Calculated properties

Ca4MgTe5 (No. 71) was studied in DFT (LDA), where its mean atomic volume equals 29.5 Å³/atom. In2SbTe5 (P1) was studied in r2SCAN+rVV10, where its mean atomic volume equals 35.4 Å³/atom. SrMn2O4 (Pmmn) was studied in r2SCAN+U, where its distance to the convex hull equals 9 meV/atom and its mass per unit volume equals 4.66 g/cc. Ti2SnO6 (No. 14) was studied in DFT (r2SCAN), where its mass per unit volume equals 5.21 g/cc, its signed distance to the hull of all other phases (positive above) equals 38 meV/atom and its cohesive energy (E_coh) equals 6.10 eV per atom. EuPt4Hg (No. 216) was studied in DFT (r2SCAN), where its europium 5d occupation number per atom equals 2.2, its barycentre of the filled part of the Eu 5d band referenced to the Fermi energy equals -3.26 eV, its europium 4f occupation number per atom equals 6.7, its barycentre of the filled part of the Eu 4f band referenced to the Fermi energy equals -0.31 eV, its platinum 5d occupation number per atom equals 9.0 and its barycentre of the filled part of the Pt 5d band referenced to the Fermi energy equals -2.97 eV. Within DFT (r2SCAN), La6AgAl2 (Immm) is found to have a mean atomic volume of 32.1 Å³/atom. Within DFT (r2SCAN), TaAu3 (P4/mmm) is found to have a ⟨q_Bader⟩(Ta) of 1.23 e and a ⟨q_Bader⟩(Au) of -0.41 e. Within hybrid DFT (HSE06), NaGeSb (No. 186) is found to have a computed energy band gap of 0.39 eV.